First-principles data

When LaIO4 [Cc] is calculated with a learned potential, harmonic, at constant volume, on a structure that the potential relaxed and DFT didn't, the harmonic phonon heat capacity at 298 K calculated with a machine-learned potential is 118.8 J/(mol K). When Sr2Y5As5 [I4/mmm] (element: Sr) is calculated with a learned potential, harmonic, at constant volume, on a structure that the potential relaxed and DFT didn't, the harmonic phonon heat capacity at 298 K calculated with a machine-learned potential is 287 J/(mol K). When RbLiSiO3 [Cc] is calculated with a learned potential, harmonic, at constant volume, on a structure that the potential relaxed and DFT didn't, the harmonic phonon heat capacity at 298 K calculated with a machine-learned potential is 105.0 J/(mol K). When InSiI5 [C2/c, monoclinic] is calculated with PET-MAD, harmonic, at constant volume, on a structure that the potential relaxed and DFT didn't, the harmonic phonon heat capacity at 298 K calculated with a machine-learned potential is 166.6 J/(mol K). When RhH3 [Immm, orthorhombic] is calculated with a learned potential, harmonic, at constant volume, on a structure that the potential relaxed and DFT didn't, the harmonic phonon heat capacity at 298 K calculated with a machine-learned potential is 40.0 J/(mol K). When TiCl2F2 [C2/m, monoclinic] is calculated with a learned potential, harmonic, at constant volume, on a structure that the potential relaxed and DFT didn't, the harmonic phonon heat capacity at 298 K calculated with a machine-learned potential is 105.5 J/(mol K). When ZrTi4Tc3 [P4/mmm] is calculated with a learned potential, harmonic, at constant volume, on a structure that the potential relaxed and DFT didn't, the harmonic phonon heat capacity at 298 K calculated with a machine-learned potential is 185.6 J/(mol K). When NaF2 [P-1, triclinic] is calculated with a learned potential, harmonic, at constant volume, on a structure that the potential relaxed and DFT didn't, the harmonic phonon heat capacity at 298 K calculated with a machine-learned potential is 66.0 J/(mol K).